DFT results

[r2SCAN] Pd₉AgBi₂ (P4/mmm, tetragonal): unscreened plasma energy of the conduction electrons = 2.78 eV, smallest principal Drude plasma energy ħω_p = 2.70 eV, plasmonic figure of merit −ε′/ε″ at 633 nm = 0.28, solar energy absorption of an opaque layer = 34 %, fraction of daylight transmitted by a 10-nm-thick film = 16 %, hyperbolic spectral bandwidth Δ(ħω) = 0.00 eV
[r2SCAN] RhRuO₄ (Cmmm, orthorhombic): unscreened plasma energy of the conduction electrons = 1.91 eV, smallest principal Drude plasma energy ħω_p = 1.16 eV, lowest bulk plasmon energy = 8.68 eV, solar energy absorption of an opaque layer = 57 %, fraction of daylight transmitted by a 10-nm-thick film = 57 %, hyperbolic spectral bandwidth Δ(ħω) = 0.00 eV
[r2SCAN] Sc₂TiNbN₄ (P2/m, monoclinic): unscreened plasma energy of the conduction electrons = 5.67 eV, smallest principal Drude plasma energy ħω_p = 4.86 eV, lowest bulk plasmon energy = 13.90 eV, plasmonic figure of merit −ε′/ε″ at 633 nm = 1.3, solar energy absorption of an opaque layer = 36 %, fraction of daylight transmitted by a 10-nm-thick film = 63 %
[r2SCAN] TaNiB (Cmcm, orthorhombic): unscreened plasma energy of the conduction electrons = 3.63 eV, smallest principal Drude plasma energy ħω_p = 2.11 eV, lowest bulk plasmon energy = 21.32 eV, solar energy absorption of an opaque layer = 44 %, fraction of daylight transmitted by a 10-nm-thick film = 19 %, hyperbolic spectral bandwidth Δ(ħω) = 0.00 eV
[r2SCAN] LaPdCu (P6̄m2, hexagonal): unscreened plasma energy of the conduction electrons = 4.04 eV, smallest principal Drude plasma energy ħω_p = 3.43 eV, lowest bulk plasmon energy = 9.70 eV, solar energy absorption of an opaque layer = 44 %, fraction of daylight transmitted by a 10-nm-thick film = 27 %, hyperbolic spectral bandwidth Δ(ħω) = 0.00 eV
[r2SCAN] ScMn₃Si₂ (P6/mmm, hexagonal): unscreened plasma energy of the conduction electrons = 2.63 eV, lowest bulk plasmon energy = 17.87 eV, solar energy absorption of an opaque layer = 47 %, fraction of daylight transmitted by a 10-nm-thick film = 21 %, average interband dielectric loss factor ε″ over the 800–2500 nm band = 28
[r2SCAN] Ca₃LaAl₈ (R3m, rhombohedral): unscreened plasma energy of the conduction electrons = 4.19 eV, smallest principal Drude plasma energy ħω_p = 3.90 eV, lowest bulk plasmon energy = 13.17 eV, plasmonic figure of merit −ε′/ε″ at 633 nm = 0.24, solar energy absorption of an opaque layer = 35 %, fraction of daylight transmitted by a 10-nm-thick film = 20 %
[r2SCAN] La₃CuAu₂In₃ (P6̄2m, hexagonal): unscreened plasma energy of the conduction electrons = 2.93 eV, smallest principal Drude plasma energy ħω_p = 2.19 eV, lowest bulk plasmon energy = 12.43 eV, plasmonic figure of merit −ε′/ε″ at 633 nm = 0.23, solar energy absorption of an opaque layer = 41 %, fraction of daylight transmitted by a 10-nm-thick film = 25 %
[r2SCAN] Zr₂NiP₂ (P6₃/mmc, hexagonal): unscreened plasma energy of the conduction electrons = 2.43 eV, smallest principal Drude plasma energy ħω_p = 2.31 eV, lowest bulk plasmon energy = 19.42 eV, solar energy absorption of an opaque layer = 46 %, fraction of daylight transmitted by a 10-nm-thick film = 20 %, hyperbolic spectral bandwidth Δ(ħω) = 0.00 eV
[r²SCAN+rVV10] SnSbTe₂ (P4/mmm, tetragonal): unscreened plasma energy of the conduction electrons = 6.68 eV, smallest principal Drude plasma energy ħω_p = 6.63 eV, lowest bulk plasmon energy = 5.53 eV, plasmonic figure of merit −ε′/ε″ at 633 nm = 1.1, solar energy absorption of an opaque layer = 21 %, fraction of daylight transmitted by a 10-nm-thick film = 18 %
[r2SCAN] Pd2GeSi (P21/m): unscreened plasma energy of the conduction electrons = 5.24 eV, smallest principal Drude plasma energy ħω_p = 4.74 eV, lowest bulk plasmon energy = 18.39 eV, solar energy absorption of an opaque layer = 43 %, fraction of daylight transmitted by a 10-nm-thick film = 22 %, hyperbolic spectral bandwidth Δ(ħω) = 0.00 eV
[r2SCAN] Mg₂ZnSn (P4/mmm, tetragonal): unscreened plasma energy of the conduction electrons = 8.23 eV, smallest principal Drude plasma energy ħω_p = 7.74 eV, lowest bulk plasmon energy = 12.71 eV, plasmonic figure of merit −ε′/ε″ at 633 nm = 0.52, solar energy absorption of an opaque layer = 24 %, fraction of daylight transmitted by a 10-nm-thick film = 11 %
[r2SCAN] NdAuPb (P6₃/mmc, hexagonal): unscreened plasma energy of the conduction electrons = 2.72 eV, smallest principal Drude plasma energy ħω_p = 1.81 eV, lowest bulk plasmon energy = 11.00 eV, plasmonic figure of merit −ε′/ε″ at 633 nm = 0.15, solar energy absorption of an opaque layer = 44 %, fraction of daylight transmitted by a 10-nm-thick film = 28 %
[r2SCAN] V2MnCo9 (P4/mmm): unscreened plasma energy of the conduction electrons = 3.85 eV, smallest principal Drude plasma energy ħω_p = 3.03 eV, lowest bulk plasmon energy = 12.11 eV, plasmonic figure of merit −ε′/ε″ at 633 nm = 0.09, solar energy absorption of an opaque layer = 34 %, fraction of daylight transmitted by a 10-nm-thick film = 15 %
[r2SCAN] Re₂N (P6₃/mmc, hexagonal): unscreened plasma energy of the conduction electrons = 5.42 eV, smallest principal Drude plasma energy ħω_p = 4.82 eV, lowest bulk plasmon energy = 14.89 eV, solar energy absorption of an opaque layer = 45 %, fraction of daylight transmitted by a 10-nm-thick film = 18 %, hyperbolic spectral bandwidth Δ(ħω) = 0.00 eV
[r2SCAN] CuAg₂Zn (P4mm, tetragonal): unscreened plasma energy of the conduction electrons = 8.73 eV, smallest principal Drude plasma energy ħω_p = 8.23 eV, plasmonic figure of merit −ε′/ε″ at 633 nm = 5.2, solar energy absorption of an opaque layer = 14 %, fraction of daylight transmitted by a 10-nm-thick film = 49 %, hyperbolic spectral bandwidth Δ(ħω) = 0.00 eV